Simulation summary

| Formula | Space group | System | lab value | Method | Result |
|---|---|---|---|---|---|
| rhombohedral Cd7S2Te5 | #160 | - | - | EV93 | theoretical min. direct gap 0.735 eV |
| monoclinic UAu2Cs2Te4 | #12 | - | - | r²SCAN+rVV10 | average atomic basin volume of cesium from Bader analysis 39.1 Å3; average atomic basin volume of gold from Bader analysis 29.0 Å3; average atomic basin volume of uranium from Bader analysis 22.0 Å3; average atomic basin volume of tellurium from Bader analysis 42.9 Å3 |
| trigonal VTi2Ba3O8 | #164 | - | - | r²SCAN+U | principal component of the electric field gradient at the titanium site -4.73 ×10²¹ V/m²; EFG asymmetry parameter η at the Ti site 0.00; unsigned quadrupole coupling constant (QCC) of Ti 28.2 MHz; highest Ti NQR frequency 6.05 MHz; principal component of the electric field gradient at the vanadium site -1.12 ×10²¹ V/m²; EFG asymmetry parameter η at the V site 0.01 |
| Y4GeBi2Se | P2/m | - | - | DFT-HSE06 | theoretical band gap with SOC 0.00 eV |
| monoclinic Cs2OHI | #11 | - | - | r²SCAN+rVV10 | average atomic basin volume of cesium from Bader analysis 39.6 Å3; average atomic basin volume of oxygen from Bader analysis 20.6 Å3; average atomic basin volume of hydrogen from Bader analysis 4.4 Å3; average atomic basin volume of iodine from Bader analysis 59.3 Å3 |
| Ba2BiVN4 | P4mm | - | - | rev-vdW-DF2 | E_f -0.53 eV atom⁻¹ |
| orthorhombic Ge2ON2 | #44 | - | Ge2ON2 (phase not stated): refractive index = 1.8 (film, GeO2 layer nitrided by long ammonia anneal) | r²SCAN shifted to the HSE06 gap | refractive index na at 589 nm 1.99; real part of the refractive index for E ∥ b at 589 nm 1.88; refractive index at 589 nm for light polarized along c 1.96 |
| monoclinic MgCa2Li4Si2N6 | #12 | V_Ca center | - | r²SCAN with HSE06 band edges | ZPL (e⁻ capture at q = +2) 3.68 eV; relaxation energy for electron capture in charge state +2 0.81 eV; average vibrational quantum for electron capture by a centre of charge +2 91 meV; Huang–Rhys factor (lower bound) for electron capture in the +2 charge state 8.9; vertical emission energy for radiative electron capture by the +2 state 2.87 eV |
| Ge2S3 | R-3 | - | - | optB86b-vdW | sliding barrier ΔE_slide 1.20 meV/Å^2 |
| orthorhombic FeLa2SbO7 | #74 | at 600 K | - | r²SCAN+U | frequency at 50% cumulative lattice thermal conductivity for 100 nm grains 72 cm-1; frequency at 90% cumulative lattice thermal conductivity for 100 nm grains 334 cm-1 |
| orthorhombic CuPt5 | #38 | - | - | DFT-r2SCAN | spectral reflectance at 589 nm 70.05 %; n(589 nm) 2.188; imaginary refractive index (589 nm) 4.366; n(193 nm) 1.448; imaginary refractive index (193 nm) 1.413 |
| Y2Se3 | C2/c | - | - | DFT-HSE06 | theoretical bandgap 2.07 eV |
| orthorhombic ScGe (scandium monogermanide) | #63 | - | - | r²SCAN+SOC | density of states within about 0.2 eV of the Fermi energy 0.471 states/eV per atom; Fermi velocity averaged over the Fermi surface 4.765 10⁵ m/s |
| tetragonal Bi2InBa7O2 | #139 | - | - | r²SCAN+rVV10 | principal component of the electric field gradient at the indium site -12.2 ×10²¹ V/m²; EFG asymmetry parameter η at the In site 0.64; unsigned quadrupole coupling constant (QCC) of In 227 MHz; highest In NQR frequency 36.6 MHz; principal component of the electric field gradient at the bismuth site -11.9 ×10²¹ V/m²; EFG asymmetry parameter η at the Bi site 0.17 |
| cubic FeYF6(001) | #225 | 8.2 Å film | - | DFT-HSE06 | largest on-site spin moment 4.117 μB |
| hexagonal C(0001)/tetragonal BaO2(001), coincidence cell 2 | - | - | - | r²SCAN+rVV10 | minimum distance across the interface d_min 2.83 Å; interfacial dipole -0.138 eV |